Compound	Symmetry	Functional	Volume of the unit cell [Å³]	Number of formula units Z	Volume per atom [Å³]
hexagonal Mg3NiSb	P63/m	r²SCAN+rVV10	209.0	2	20.90